First-principles data

Within r²SCAN+rVV10, Tl6SeI4 [P4/mnc] is found to have a hole mass (in the ab plane) of 0.85 m_e and a hole mass (along c) of 0.16 m_e.
Within DFT (r2SCAN), ordered In₀.₅Ga₀.₅F₂ [C2/m, No. 12] is found to have a field gradient Vzz (In) of -3.38 ×10²¹ V/m², a field gradient's asymmetry (In) of 0.41, a quadrupole coupling size (In) of 63.1 MHz, a highest NQR line (In) of 10.4 MHz, a field gradient Vzz (Ga) of -6.50 ×10²¹ V/m² and a field gradient's asymmetry (Ga) of 0.02.
Within DFT (r2SCAN), Ag₂HgGeTe₂S₂ [C2, No. 5] is found to have a formation energy of -0.20 eV per atom.
Within DFT (r2SCAN), Sr₃ZnO₄ [Cmmm, No. 65] is found to have a volume of 15.6 Å³ per atom.
Within r²SCAN+rVV10, thortveitite-type scandium digermanate is found to have a net magnetic moment of 0.00 μB per atom.
KAgMoBr₆ [C2/c, No. 15] was studied in r²SCAN+U+rVV10 shifted to the HSE06 gap, where its refractive index at 589 nm (at 35° from a) equals 1.71, its refractive index at 589 nm (at 33° from c) equals 1.83 and its refractive index at 589 nm (along b) equals 2.15.
Y3PdTe2 [C2/m] was studied in r²SCAN+rVV10, where its elastic constant (C44) equals 34.3 GPa, its elastic constant (C55) equals 37.7 GPa, its elastic constant (C66) equals 29.5 GPa, its elastic constant (C15) equals -15.3 GPa, its elastic constant (C25) equals 13.3 GPa and its elastic constant (C35) equals -1.8 GPa.
amorphous Ta₂₂.₃Ba₁₁O₆₆.₇ was studied in r²SCAN+rVV10 (remark: a learned potential made the glass), where its density equals 6.88 g/cm³.